First-principles data

| Formula | Symmetry | Functional | Remark | Result |
|---|---|---|---|---|
| Pb1 S2 Te2 Zn3 | R3m | vdW-DF-cx | - | unit-cell volume (hexagonal axes, Z = 3) 631.5 Å³ |
| Ge6 Mo1 V1 W1 | Fmm2 | PBEsol | - | cell volume V (36 atoms) 529.4 Å³ |
| Cl6 K1 V1 | F-43m | PBEsol | - | unit cell volume (32 atoms) 883.5 Å³ |
| Bi1 Mn2 O6 Y1 | R3 | r2SCAN | - | conventional cell volume (hexagonal axes, Z = 3) 353.9 Å³ |
| Pt1 S3 Se5 Sn2 W1 | Pm | r2SCAN+rVV10 | doubtful: it relaxed to a cell whose proportions differ from the given one's by over 8% | volume of the conventional unit cell (Z = 1) 281.7 Å³; volume per atom 23.47 Å³ |
| As1 Au1 Si1 | Cc | r2SCAN+rVV10 | - | conventional cell volume (12 atoms) 243.1 Å³ |
| Ge2 Si1 Ta1 | P3m1 | PBE | - | unit cell volume (4 atoms) 93.99 Å³; volume per atom 23.50 Å³ |
| fcc Ca | Fm-3m | revPBE+D3(BJ) | - | unit-cell volume 160.4 Å³; number of atoms in the cell 4; volume per atom 40.10 Å³ |
| Al3 Co5 | Im-3m | OFR2 | - | cell volume V (Z = 2) 178.3 Å³; volume per atom 11.14 Å³ |
| Ni1 Ta4 | I4/m | MACE-MPA-0 (machine-learned potential) | - | cell volume 167.0 Å³; number of atoms in the cell 10 |
| Ba1 O10 Sc2 Si3 | P21/m | r2SCAN | - | unit cell volume 398.1 Å³; number of atoms in the cell 32 |
| Fe2 Mn2 Ni2 Pd1 | Imm2 | PBEsol | doubtful | unit-cell volume 154.8 Å³; number of atoms in the cell 14 |